Simulation summary

According to r²SCAN, GdCdSn2 (space group P4/mmm) has a magnetization M of 0.00 Bohr magnetons per atom.
At the r²SCAN level, TaMoBeB (space group Amm2) shows a bulk modulus of 265 GPa.
According to r²SCAN+D3(BJ), monoclinic Hf1 La2 N2 O4 Zr1 (space group C2, monoclinic) has a lowest optical-branch frequency at the BZ center (negative for an imaginary mode) of 90.51 cm⁻¹, an ε∞ (isotropic average) of 5.914 and a directionally averaged long-wavelength refractive index of 2.432.
At the r²SCAN level, the (001) surface plane of tetragonal Sc2PdCu intermetallic (space group P4/mmm, tetragonal) (outermost layer Sc, subsurface Cu and, on the other side, outermost layer Pd, subsurface Sc) shows an average surface energy of 1.63 J/m2 and a mean direction-averaged surface stress (tensile positive) of 0.8 N/m.
At the r²SCAN+SOC level, free holes in tetragonal titanium nickel ruthenium antimonide Ti2NiRuSb2 (space group I-42d, tetragonal) (remark: The undoped crystal's own electrons and holes change the coefficient by 10 μV/K or more up to 10¹⁹ per cm³ at 600 K and up to 10²⁰ at 900 K, and the second set's often at heavier doping and lower temperature too. Those values, of which some even have their sign reversed, hang on the gap, and on giving electrons and holes the same relaxation time. HSE06 gives these bands a gap of 0.75 eV) shows a peak relaxation-time-normalized power factor at 300 K of 14 ×10¹⁰ W/(m K² s), a peak relaxation-time-normalized power factor at 600 K of 40 ×10¹⁰ W/(m K² s) and a peak relaxation-time-normalized power factor at 900 K of 60 ×10¹⁰ W/(m K² s).
According to r²SCAN, amorphous Co55Fe24B21 (remark: a learned potential made the glass) has a phonon heat capacity Cv(100 K) in the harmonic approximation of 0.225 J g⁻¹ K⁻¹, a phonon heat capacity Cv(150 K) in the harmonic approximation of 0.322 J g⁻¹ K⁻¹, a phonon heat capacity Cv(200 K) in the harmonic approximation of 0.381 J g⁻¹ K⁻¹, a phonon heat capacity Cv(250 K) in the harmonic approximation of 0.419 J g⁻¹ K⁻¹, a phonon heat capacity Cv(300 K) in the harmonic approximation of 0.443 J g⁻¹ K⁻¹ and a phonon heat capacity Cv(400 K) in the harmonic approximation of 0.472 J g⁻¹ K⁻¹.
At the r²SCAN level, monoclinic Ca2Ir2In intermetallic (space group C2/c, monoclinic) shows a formation energy from the elements of -0.53 eV atom⁻¹.
At the r²SCAN level, a defect pair of a Ga-for-Si substitution and Li at an interstitial site (Ga(Si)–Li(i)) in alpha-quartz SiO2 (remark: Ga_Si–Li_i can rearrange into a lower defect) shows a binding energy Eb for (Ga(Si)–Li(i))^+ from Ga(Si)^0 + Li(i)^+ (energy released on pairing) of 0.47 eV and a binding energy Eb for (Ga(Si)–Li(i))^0 from Ga(Si)^- + Li(i)^+ (energy released on pairing) of 1.37 eV.
At the PBEsol0+SOC level, rhombohedral Al2 B3 P4 Sb1 (space group R3m, rhombohedral) shows a theoretical minimum direct band gap of 2.481 eV.
At the r²SCAN level, cubic AuGaSn intermetallic (space group F-43m, cubic) shows a stiffness matrix element C11 of 96.5 GPa, a stiffness matrix element C12 of 70.6 GPa and a stiffness matrix element C44 of 14.5 GPa.
According to r²SCAN, hexagonal Zr4Ti3 intermetallic (space group P63/m, hexagonal) has a formation energy from the elements of 0.05 eV atom⁻¹.
At the r²SCAN+rVV10 level, K2BaSrI6 (space group R3) shows a closest Sr–I contact distance of 3.26 Å, a closest Ba–I contact distance of 3.40 Å and a closest K–I contact distance of 3.44 Å.